DFT results

r²SCAN run on Fe3Co in Pmma finished: width of hyperbolic range = 0.00 eV, mean interband ε2 from 800 to 2500 nm = 26
r²SCAN run on Ti₄AuC₂Bi in No. 187 finished: width of hyperbolic range = 0.00 eV, mean interband ε2 from 800 to 2500 nm = 46
r²SCAN run on BaY₄Ag₅ in No. 123 finished: width of hyperbolic range = 0.00 eV, mean interband ε2 from 800 to 2500 nm = 27
r²SCAN run on Zn₁₁InGa in No. 12 finished: width of hyperbolic range = 0.00 eV, mean interband ε2 from 800 to 2500 nm = 90
r²SCAN run on YNi₂GaSi in No. 129 finished: width of hyperbolic range = 0.00 eV, mean interband ε2 from 800 to 2500 nm = 30
r²SCAN run on Hf₆MoAl in No. 139 finished: width of hyperbolic range = 0.00 eV, mean interband ε2 from 800 to 2500 nm = 47
r²SCAN run on CaCu6Al6 in Immm finished: width of hyperbolic range = 0.00 eV, mean interband ε2 from 800 to 2500 nm = 43
r2SCAN+rVV10 run on BaSrCuAl in No. 160 finished: width of hyperbolic range = 0.00 eV, mean interband ε2 from 800 to 2500 nm = 36
r2SCAN+rVV10 run on ScSe₃ in No. 63 finished: width of hyperbolic range = 1.92 eV, mean interband ε2 from 800 to 2500 nm = 16
r²SCAN run on Mg₅Rh₆Sn in No. 65 finished: width of hyperbolic range = 0.00 eV, mean interband ε2 from 800 to 2500 nm = 20
r²SCAN run on Ca₈PdIn₂ in No. 12 finished: width of hyperbolic range = 0.00 eV, mean interband ε2 from 800 to 2500 nm = 31
r²SCAN run on Y₂Ni₅Zn₁₂ in No. 166 finished: width of hyperbolic range = 0.00 eV, mean interband ε2 from 800 to 2500 nm = 54
r²SCAN run on Th₂OsInPb in No. 11 finished: width of hyperbolic range = 0.00 eV, mean interband ε2 from 800 to 2500 nm = 46
r²SCAN run on SrIrPdGe₂ in No. 119 finished: width of hyperbolic range = 0.00 eV, mean interband ε2 from 800 to 2500 nm = 27
r²SCAN run on Hf₃ZnAl₂ in No. 123 finished: width of hyperbolic range = 0.00 eV, mean interband ε2 from 800 to 2500 nm = 32
r²SCAN run on MgAu2In2 in Pmmn finished: width of hyperbolic range = 0.00 eV, mean interband ε2 from 800 to 2500 nm = 32
r²SCAN run on SrLaRh₂Al₄ in No. 38 finished: width of hyperbolic range = 0.00 eV, mean interband ε2 from 800 to 2500 nm = 36
r²SCAN run on MgCrNi6 in P4/mmm finished: width of hyperbolic range = 0.00 eV, mean interband ε2 from 800 to 2500 nm = 56
r²SCAN run on Y6GeS4 in Cmcm finished: width of hyperbolic range = 0.00 eV, mean interband ε2 from 800 to 2500 nm = 31
r2SCAN+rVV10 run on LaAlBi2 in P6/mmm finished: width of hyperbolic range = 0.00 eV, mean interband ε2 from 800 to 2500 nm = 37
r²SCAN run on Ag₂Zn₄Al₅ in No. 55 finished: width of hyperbolic range = 0.00 eV, mean interband ε2 from 800 to 2500 nm = 97
r²SCAN run on Ca₂AgGa₇ in No. 115 finished: width of hyperbolic range = 0.19 eV, mean interband ε2 from 800 to 2500 nm = 28
r²SCAN run on LaMg₄Ge₂ in No. 136 finished: width of hyperbolic range = 0.00 eV, mean interband ε2 from 800 to 2500 nm = 33
r²SCAN run on SrPdGaAl in R3m finished: width of hyperbolic range = 0.21 eV, mean interband ε2 from 800 to 2500 nm = 22